Calculations on orthorhombic Re4OsC (space group No. 25) (compare: mixture) with LDA against the same mixture relaxed again yield an energy in LDA above the mixture of its competing phases of 25 meV per atom.
Calculations on monoclinic C19H6F6O6 (space group No. 4) with r²SCAN+rVV10 yield a mean Bader basin volume (C) of 8.2 Å³, a mean Bader basin volume (H) of 5.9 Å³, a mean Bader basin volume (O) of 18.3 Å³ and a mean Bader basin volume (F) of 14.0 Å³.